First-principles data

IrPt₈Zn₂Al (113) [P4/mmm] by r2SCAN meta-GGA (remark: on (113), O next to Al and Ir, H to Pt) => r²SCAN co-adsorption energy of adjacent H₂O fragments -0.87 eV